Calculated properties

Pt3Cu2Al2 (I4/mmm) was studied in DFT-PBEsol, where its cell volume V (14 atoms) equals 189.3 Å³.
monoclinic Sc2Y2AlN5 (C2/m, #12) was studied in MACE-MPA-0+D3(BJ) (machine-learned potential), where its cell volume V equals 239.3 Å³ and its number of atoms in the cell equals 20.
Within DFT-PBEsol, orthorhombic CaCdCu4O6 (Pmm2, #25) is found to have a unit cell volume of 142.4 Å³ and a number of atoms in the cell of 12.
rhombohedral Co8Ge5Si3 (R3, #146) was studied in SevenNet-0 (machine-learned potential), where its conventional cell volume (hexagonal axes) equals 568.7 Å³ and its number of formula units Z equals 3.
Within DFT-PBE, Li2AlBS4 (I-4) is found to have a volume of the unit cell (16 atoms) of 282.6 Å³.
monoclinic BaY2F8 (C2/m, #12) was studied in DFT-r2SCAN, where its unit cell volume (Z = 2) equals 308.0 Å³ and its volume per atom equals 14.00 Å³.
Within r2SCAN+rVV10, hexagonal CsKSe (P-62m, #189) is found to have a cell volume (Z = 3) of 338.9 Å³.
tetragonal SrCuOF (P4/nmm, #129) was studied in vdW-DF3-opt2, where its volume of the conventional unit cell equals 107.6 Å³ and its number of formula units Z equals 2.
Within DFT-r2SCAN, triclinic Cu6OF11 (P1, #1) is found to have a volume of the conventional unit cell of 200.9 Å³ and a number of formula units Z of 1.
Within DFT-PBE, rock-salt GaAs (Fm-3m) is found to have a conventional cell volume (8 atoms) of 157.3 Å³.
rhombohedral Hg5SSe2Te2 (R3m, #160) was studied in SevenNet-l3i5 (machine-learned potential), where its unit cell volume (hexagonal axes, 30 atoms) equals 975.7 Å³.
Within HISS, La3BiS3 (C2/m) is found to have a unit cell volume (28 atoms) of 952.8 Å³.
Within r2SCAN+rVV10, cubic Na3Ca2Th3F18 (I-43m, #217) is found to have a volume of the conventional unit cell (104 atoms) of 1439 Å³ and a volume per atom of 13.84 Å³.
Within r2SCAN+D4, W3TeI4 (P-1) is found to have a volume of the unit cell (16 atoms) of 496.6 Å³.
Within DFT-PBEsol, monoclinic Ba2Bi2O2S3 (C2/m, #12) is found to have a unit cell volume of 431.6 Å³ and a number of formula units Z of 2.
Within DFT-r2SCAN, triclinic Bi6Ti4O17 (P1, #1) is found to have a unit cell volume (Z = 2) of 731.2 Å³.
Ag2ZnSnS4 (I-4) was studied in DFT-PBEsol, where its volume of the unit cell equals 356.4 Å³ and its number of formula units Z equals 2.
Within PBE0, rhombohedral Na2SrGeS4 (R3c, #161) is found to have a volume of the unit cell (hexagonal axes) of 3398 Å³ and a number of atoms in the cell of 144.
Within r2SCAN+U, monoclinic LiFeGa2Mo2O8 (Cm, #8) is found to have a cell volume of 304.1 Å³ and a number of formula units Z of 2.
Within vdW-DF-cx, cubic FePd (Pm-3m, #221) (remark: not the ground state) is found to have a unit-cell volume of 27.11 Å³ and a number of formula units Z of 1.
monoclinic LuBiWO6 (C2/m, #12) was studied in DFT-HSE06, where its conventional cell volume (Z = 4) equals 479.5 Å³.
Within DFT-PBEsol, B2 MgAg (Pm-3m) is found to have a unit cell volume of 35.42 Å³ and a number of formula units Z of 1.
CuAl3As2Te2 (P-4m2) was studied in DFT-PBEsol, where its unit-cell volume (Z = 1) equals 198.2 Å³.
trigonal TiCr3Al2C2 (P3m1, #156) was studied in PET-OMAD-S (machine-learned potential), where its unit cell volume equals 91.31 Å³, its number of atoms in the cell equals 8 and its volume per atom equals 11.41 Å³.
hexagonal AgPt3B (P6/mmm, #191) was studied in PET-OMat-S (machine-learned potential), where its cell volume V (Z = 2) equals 149.1 Å³ and its volume per atom equals 14.91 Å³.
tetragonal TaAg3Zn2 (P4/mmm, #123) was studied in DFT-PBEsol, where its unit cell volume (6 atoms) equals 94.45 Å³.
Within DFT (LDA), Zr2MoCu (P4/mmm) is found to have a unit cell volume (4 atoms) of 67.63 Å³ and a volume per atom of 16.91 Å³.
GeSi5 (Pm) was studied in DFT-PBEsol, where its cell volume equals 245.3 Å³ and its number of atoms in the cell equals 12.
Within CHGNet 0.3.0 (machine-learned potential), hexagonal MoZn3 (P6_3/mmc, #194) is found to have a unit cell volume (8 atoms) of 116.7 Å³.
monoclinic Pt2SSe3 (C2/m, #12) was studied in PBE+D3(BJ), where its unit cell volume equals 463.0 Å³, its number of formula units Z equals 4 and its volume per atom equals 19.29 Å³.
Within DFT-HSE06, monoclinic Ba2SrWS6 (C2/m, #12) is found to have a conventional cell volume (20 atoms) of 532.1 Å³ and a volume per atom of 26.61 Å³.
Within r2SCAN+U, orthorhombic Cs2TiO3 (Cmce, #64) is found to have a conventional cell volume (Z = 8) of 1091 Å³.